Simulation summary

Within HSE06, rhombohedral Cd₂ZnTeO₆ (#146) is found to have a unit cell volume (hexagonal axes) of 370.2 Å³ and a number of atoms in the cell of 30. Within optB88-vdW, Rb2Au2SeS (Amm2) is found to have a unit-cell volume of 376.4 Å³ and a number of formula units Z of 2. Within r2SCAN, SrSiO3 (Cm) is found to have a unit cell volume of 444.9 Å³ and a number of atoms in the cell of 30. Within r2SCAN, TiPd3Si3 (Cmc21) is found to have a unit cell volume of 1210 Å³, a number of atoms in the cell of 84 and a volume per atom of 14.41 Å³. KCuHfS3 (Cmcm) was studied in HSE06, where its unit cell volume (Z = 4) equals 515.3 Å³. Within PET-MAD-S 1.6 (machine-learned potential), Li3AsO4 (Pmn21) is found to have a volume of the conventional unit cell of 165.3 Å³ and a number of atoms in the cell of 16. orthorhombic Ti₅Ge (#65) was studied in PET-MAD-S 1.6 (machine-learned potential), where its cell volume (12 atoms) equals 196.9 Å³. Within LDA, Pt3Ni2Cd (P4/mmm) is found to have a unit-cell volume of 82.63 Å³, a number of formula units Z of 1 and a volume per atom of 13.77 Å³. Within r2SCAN, orthorhombic WRuIr₂O₈ (#35) is found to have a unit-cell volume (Z = 2) of 262.5 Å³. tetragonal RhAu₃Cu₄ (#139) was studied in MACE-MPA-0 (machine-learned potential), where its volume of the conventional unit cell (Z = 2) equals 234.1 Å³. Within SevenNet-0 (machine-learned potential), trigonal HfZrN₂ (#164) is found to have a conventional cell volume of 95.92 Å³ and a number of formula units Z of 2. orthorhombic PdAuSn₈ (#21) was studied in r2SCAN, where its unit cell volume equals 495.7 Å³ and its number of formula units Z equals 2. wurtzite magnesium telluride was studied in LDA, where its unit cell volume (4 atoms) equals 131.8 Å³. rhombohedral Zn₂SnGeO₆ (#146) was studied in PBE, where its unit cell volume (hexagonal axes, 30 atoms) equals 325.3 Å³ and its volume per atom equals 10.84 Å³. InAlP2 (P3m1) was studied in PBEsol, where its unit-cell volume equals 91.20 Å³, its number of formula units Z equals 1 and its volume per atom equals 22.80 Å³. Within PBE+D3(BJ), tetragonal AuSbS₂ (#99) is found to have a volume of the conventional unit cell (4 atoms) of 85.91 Å³ and a volume per atom of 21.48 Å³. rhombohedral ordered Mg₀.₈Zn₀.₂S (#160) was studied in PBEsol, where its unit-cell volume (hexagonal axes) equals 655.1 Å³ and its number of atoms in the cell equals 30. orthorhombic GaAlP₂ (#31) was studied in PBEsol, where its unit cell volume equals 162.3 Å³ and its number of formula units Z equals 2. Within r2SCAN, Ta2Nb9 (C2/m) is found to have a unit cell volume (22 atoms) of 395.8 Å³. Within PBEsol, hexagonal CrIr₂ (#189) is found to have a volume of the conventional unit cell of 118.4 Å³ and a number of atoms in the cell of 9. Within PBEsol+U, cubic Ba₂FeRuO₆ (#225) is found to have a unit cell volume (Z = 4) of 508.2 Å³. triclinic TaW₄ (#2) was studied in HSE06, where its volume of the unit cell equals 80.81 Å³, its number of atoms in the cell equals 5 and its volume per atom equals 16.16 Å³. NiAs-type CrSe (P63/mmc) was studied in HSE06 (remark: not the ground state), where its conventional cell volume equals 77.06 Å³ and its number of formula units Z equals 2. hexagonal BaFeO₃ was studied in r2SCAN, where its unit cell volume (30 atoms) equals 374.4 Å³.